Calculations on a Zn vacancy in ordered Cd0.5Zn0.5Se in P-4m2 with r2SCAN+rVV10 with HSE06 band edges (remark: further charges may be stable) yield an emission linewidth at 300 K for electron capture by the -1 charge state of 0.34 eV.
With HSE, we obtain for a substitutional Br impurity at the S site in 2H-molybdenum disulfide an emission FWHM at 300 K for hole capture in charge state 0 of 0.25 eV.
With HSE, we obtain for interstitial Al in B-tantalum pentoxide an emission FWHM at 300 K for hole capture in charge state +2 of 0.65 eV.
With r2SCAN with HSE06 band edges, we obtain for interstitial O in InGaO3 in R-3 an emission linewidth at 300 K for electron capture by the +1 charge state of 0.67 eV.
With r2SCAN with HSE06 band edges, we obtain for Al on Be's site in BaBe2Si2O7 in Pmn21 an emission FWHM at 300 K for hole capture in charge state -1 of 1.11 eV.
Calculations on an O vacancy in Al2BaO14P4 in P-1 (2i Wyckoff site with reduced coordinates (0.07, 0.68, 0.26)) with r2SCAN with HSE06 band edges yield an emission linewidth at 300 K for electron capture by the +1 charge state of 1.02 eV.
Calculations on a substitutional Tm impurity at the Cd site in RbCdCl3 (rubidium cadmium chloride) in Pnma with r2SCAN+rVV10 with HSE06 band edges (remark: further charges may be stable) yield an emission FWHM at 300 K for hole capture in charge state 0 of 0.63 eV.
Calculations on a substitutional O impurity at the N site in N3WY in P21/m (Wyckoff position 2e at (0.07, 0.25, 0.65)) with r2SCAN with HSE06 band edges (remark: further charges may be stable) yield an emission FWHM at 300 K for hole capture in charge state 0 of 0.47 eV.
With r2SCAN with HSE06 band edges, we obtain for a substitutional Cr impurity at the Mg site in MgSSeZn in R3m an emission linewidth at 300 K for electron capture by the +1 charge state of 0.38 eV.
Calculations on a substitutional Tm impurity at the Ca site in Ca4O9Ta2 in P21/c (2d position, fractional coordinates 0.5, 0, 0.5) with r2SCAN with HSE06 band edges (remark: further charges may be stable) yield an emission FWHM at 300 K for hole capture in charge state 0 of 0.62 eV.
With r2SCAN+rVV10 with HSE06 band edges, we obtain for F on Se's site in MgZnSe2 in I-42d an emission FWHM at 300 K for hole capture in charge state -1 of 0.50 eV.
Calculations on a Cl vacancy in ordered MgBr0.5Cl1.5 in R-3m with r2SCAN+rVV10 with HSE06 band edges (remark: further charges may be stable) yield an emission FWHM at 300 K for hole capture in charge state 0 of 0.70 eV.
With r2SCAN with HSE06 band edges, we obtain for a Sr self-interstitial in scheelite strontium tungstate in I41/a (remark: further charges may be stable) an emission FWHM at 300 K for hole capture in charge state +1 of 0.74 eV.
With r2SCAN with HSE06 band edges, we obtain for an O self-interstitial in BO12S3Y in C2/c an emission FWHM at 300 K for hole capture in charge state -2 of 0.81 eV.
Calculations on a substitutional F impurity at the O site in ilmenite-type magnesium titanate with r2SCAN with HSE06 band edges (remark: further charges may be stable) yield an emission FWHM at 300 K for hole capture in charge state 0 of 0.67 eV.
Calculations on a substitutional F impurity at the Te site in SbScTe3 in Pnma (4c (0.49, 0.25, 0.62)) with r2SCAN+rVV10 with HSE06 band edges yield an emission FWHM at 300 K for hole capture in charge state -1 of 0.31 eV.
With r2SCAN with HSE06 band edges, we obtain for a N vacancy in CaGeMg3N4 in Cm (Wyck. 2a, frac. coords. 0.73 0 0.33) (remark: further charges may be stable) an emission linewidth at 300 K for electron capture by the +2 charge state of 0.55 eV.
With r2SCAN with HSE06 band edges, we obtain for interstitial Pb in pre-perovskite PbTiO3 in I4/m (remark: further charges may be stable) an emission FWHM at 300 K for hole capture in charge state +1 of 0.38 eV.
Calculations on a substitutional Mg impurity at the Er site in ClErMoO4 in C2/m with r2SCAN with HSE06 band edges yield an emission linewidth at 300 K for electron capture by the 0 charge state of 0.67 eV.
With r2SCAN with HSE06 band edges, we obtain for a substitutional C impurity at the N site in InMg2N4P in Pmn21 (Wyck. 2a, frac. coords. 0 0.39 0.08) an emission FWHM at 300 K for hole capture in charge state -1 of 0.52 eV.
With r2SCAN with HSE06 band edges, we obtain for an O vacancy in Ba2BiO6Sb in R-3 an emission linewidth at 300 K for electron capture by the +1 charge state of 0.57 eV.
Calculations on a Ga vacancy in Ca3Ga2N4 in C2/c with r2SCAN with HSE06 band edges (remark: further charges may be stable) yield an emission linewidth at 300 K for electron capture by the -2 charge state of 0.48 eV.
Calculations on a Sr vacancy in orthorhombic perovskite strontium hafnate in Pnma with r2SCAN with HSE06 band edges yield an emission linewidth at 300 K for electron capture by the -1 charge state of 0.68 eV.
With r2SCAN with HSE06 band edges, we obtain for a substitutional Mg impurity at the In site in InPS4 in I-4 an emission linewidth at 300 K for electron capture by the 0 charge state of 0.51 eV.
Calculations on Se vacancy in Mg2OSe in Pmmn with r2SCAN with HSE06 band edges yield an emission linewidth at 300 K for electron capture by the +2 charge state of 0.48 eV.
Calculations on interstitial Ti in Hf7TiO16 in P1 with r2SCAN with HSE06 band edges (remark: further charges may be stable) yield an emission FWHM at 300 K for hole capture in charge state +3 of 0.66 eV.
With r2SCAN with HSE06 band edges, we obtain for an O vacancy in Al2Mg3O12Si3 in Ia-3d (remark: further charges may be stable) an emission FWHM at 300 K for hole capture in charge state 0 of 0.91 eV.
Calculations on a Ba vacancy in Ba2HfS2Se2 in I4/mmm with r2SCAN+rVV10 with HSE06 band edges (remark: further charges may be stable) yield an emission linewidth at 300 K for electron capture by the +3 charge state of 0.30 eV.
With r2SCAN with HSE06 band edges, we obtain for N on O's site in Ba2ZnMoO6 in Fm-3m an emission linewidth at 300 K for electron capture by the 0 charge state of 0.71 eV.
Calculations on a substitutional N impurity at the O site in CuGaO3SSr2 in P4/nmm (4f position, fractional coordinates 0.75, 0.25, 0.29) with r2SCAN with HSE06 band edges (remark: further charges may be stable) yield an emission linewidth at 300 K for electron capture by the 0 charge state of 0.51 eV.
With r2SCAN with HSE06 band edges, we obtain for a Si vacancy in Be2GeP4Si in I-4 an emission linewidth at 300 K for electron capture by the +1 charge state of 0.34 eV.
With r2SCAN with HSE06 band edges, we obtain for interstitial O in Mg2V2O7 in P-1 an emission FWHM at 300 K for hole capture in charge state -2 of 0.65 eV.